Calculated properties

α-SnO in P4/nmm, Tl substituting for Sn, 12.5% Tl | r²SCAN | near-Fermi-level density of states (DOS, window half-width ≈ 0.4 eV) 0.101 states/eV per atom